- K5Na7O6 (space group C2): DFT (r2SCAN) cell volume 615.2 Å³, number of atoms in the cell 36
- Al3Au4La2Zn (space group P-4m2): DFT (r2SCAN) conventional cell volume 208.0 Å³, number of atoms in the cell 10
- HfWO4 (space group I41md): PET-OMat-S (machine-learned potential) cell volume 301.7 Å³, number of formula units Z 4
- MgNbNiRu (space group F-43m): rMS-RPBEl unit cell volume 235.1 Å³, number of atoms in the cell 16
- MgSe (space group P63/mmc): r²SCAN+rVV10 unit-cell volume (Z = 4) 162.6 Å³, volume per atom 20.32 Å³
- S3SbTb (space group Cmc21): DFT (r2SCAN) unit-cell volume (Z = 4) 471.4 Å³
- LaNi2 (space group I41/amd): DFT (r2SCAN) cell volume V 228.2 Å³, number of formula units Z 4
- Ga2Se2Te (space group Immm): vdW-DF3-opt2 conventional cell volume 242.2 Å³, number of atoms in the cell 10, volume per atom 24.21 Å³
- LaNI (space group C2/m): r²SCAN+rVV10 unit cell volume 331.7 Å³, number of atoms in the cell 12
- ZrSnF6 (space group P2/c): r²SCAN+rVV10 volume of the conventional unit cell (16 atoms) 214.9 Å³, volume per atom 13.43 Å³
- ZnCoS2 (space group P-4m2): r²SCAN+rVV10 volume of the conventional unit cell 148.4 Å³, number of formula units Z 2
- Co3NiSi8 (space group C2/m): DFT (PBEsol) cell volume V (24 atoms) 301.5 Å³, volume per atom 12.56 Å³
- Mn3Sn (space group Fm-3m): MACE-MPA-0 (machine-learned potential) (remark: not the ground state) conventional cell volume 227.8 Å³, number of formula units Z 4
- AgInTe2 (space group P-4m2): DFT (r2SCAN) unit-cell volume (4 atoms) 136.2 Å³
- Mg2CuAlSe4 (space group I-42m): AM05 unit-cell volume (Z = 2) 381.5 Å³, volume per atom 23.84 Å³
- CaI8Pb3 (space group P-3m1): PET-OMat-S+D3(BJ) (machine-learned potential) unit cell volume (12 atoms) 494.9 Å³
- BGa2N4Sc (space group Pm): MACE-MPA-0 (machine-learned potential) unit cell volume 86.72 Å³, number of atoms in the cell 8, volume per atom 10.84 Å³
- Sb2Se7V (space group C2/m): r²SCAN+rVV10 conventional cell volume (40 atoms) 1042 Å³, volume per atom 26.05 Å³
- Al2CuRh3 (space group P4/mmm): DFT (r2SCAN) cell volume (Z = 1) 78.19 Å³
- CGeSn8 (space group R3m): MACE-MPA-0 (machine-learned potential) unit cell volume (hexagonal axes, Z = 3) 910.2 Å³
- Cd4TeSe3 (space group P-43m): revPBE+D3(BJ) cell volume 238.0 Å³, number of atoms in the cell 8
- Pb2S3Sn (space group Immm): DFT (r2SCAN) cell volume V (Z = 2) 311.7 Å³
- As2GeLu3Ru3 (space group P-62m): DFT (r2SCAN) conventional cell volume (Z = 1) 155.6 Å³
- AsSc3Te (space group P21/m): r²SCAN+rVV10 volume of the conventional unit cell 224.6 Å³, number of formula units Z 2
- AgBaBiSe3 (space group P21/m): r²SCAN+rVV10 unit cell volume (12 atoms) 343.1 Å³
- FHK (space group C2/m): DFT (PBEsol) volume of the unit cell 205.6 Å³, number of atoms in the cell 12
- CeI4Sc (space group P2/m): r²SCAN+rVV10 volume of the conventional unit cell 223.7 Å³, number of formula units Z 1
- FeGe2Te3 (space group Cm): DFT (r2SCAN) conventional cell volume (12 atoms) 313.4 Å³
- S5SeSn3 (space group R3): HSE06+D3(BJ) unit-cell volume (hexagonal axes, Z = 3) 601.2 Å³
- Fe2Ge3 (space group P-4c2): AM05 conventional cell volume (Z = 4) 262.8 Å³
- tetragonal BiClO: vdW-DF-cx volume of the unit cell 110.5 Å³, number of atoms in the cell 6, volume per atom 18.42 Å³
- CoAu7 (space group Fm-3m): HSE12 (remark: not the ground state) unit cell volume (Z = 4) 547.9 Å³, volume per atom 17.12 Å³